DFT results

crystal, symmetry, system, theory, remark, net magnetic moment [μB/atom]
rhombohedral MgZrSb2, "R-3m, rhombohedral", -, r2SCAN+rVV10, -, 0.00
triclinic Cu3Nb2O8, "P-1, triclinic", -, r2SCAN, -, 0.00
L21 Co2HfSi, -, -, r2SCAN, -, 0.50
rhombohedral Tl3PbAl7O13, "R3c, rhombohedral", -, r2SCAN, -, 0.00
monoclinic ZnMnGa4Se8, "C2, monoclinic", -, r2SCAN+rVV10, -, 0.00
TiMnFe4, F-43m, -, r2SCAN, -, 1.89
Fe2Co3In, C2/m, -, PBEsol, -, 1.61
rhombohedral Ce2Os3Si, "R-3m, rhombohedral", -, r2SCAN, -, 0.00
monoclinic Fe2ScSbS5, "C2/m, monoclinic", -, r2SCAN+rVV10, -, 0.00
triclinic MnTi16Sn3O40, "P1, triclinic", -, r2SCAN, the magnetic order is undecided, 0.05
tetragonal TaFeNi2, "I4/mmm, tetragonal", -, PBEsol, -, 0.43
cubic Ti3PbC, "Pm-3m, cubic", -, LDA, -, 0.00
NaLi2CeSb2, P-3m1, -, r2SCAN, -, 0.00
tetragonal MnFeN2, "P-4m2, tetragonal", -, r2SCAN, -, 0.25
tetragonal FePd3Ni4, "I4/mmm, tetragonal", -, r2SCAN, -, 0.91
hexagonal V2SiC, "P63/mmc, hexagonal", -, r2SCAN, -, 0.00
MnNi5Zn6, Immm, -, r2SCAN, -, 0.31
orthorhombic BaCrS3, "Pnma, orthorhombic", -, r2SCAN, -, 0.00
cubic HfCrCo4, "F-43m, cubic", -, r2SCAN, -, 1.60
tetragonal ScCrPd6, "P4/mmm, tetragonal", -, r2SCAN, -, 0.00
orthorhombic CoNi5PdSb, "I212121, orthorhombic", -, r2SCAN, -, 0.57
cubic ScMg2Zn, "F-43m, cubic", -, r2SCAN, -, 0.00
cubic Mg3MnIr2, "Fd-3m, cubic", -, r2SCAN, -, 0.00
tetragonal RuGa3, "P42/mnm, tetragonal", -, r2SCAN+rVV10, -, 0.00
Cu2HgO4, I41/a, -, r2SCAN+U, -, 0.00
Cr2Mo2Te5, P-1, -, r2SCAN+rVV10, the magnetic order is undecided, 0.80
Sc2CoSn2, Ibam, -, r2SCAN, -, 0.00
Mn(IO3)2, P21, -, r2SCAN, -, 0.00
orthorhombic La5Pt6, "Cmmm, orthorhombic", -, r2SCAN, -, 0.00
orthorhombic LiSc2O3, "Immm, orthorhombic", -, r2SCAN, -, 0.00
ZnGa2Sb2Te, Imm2, -, r2SCAN, -, 0.00
Fe2MnPd, Fm-3m, at 15 GPa, vdW-DF-cx, -, 1.72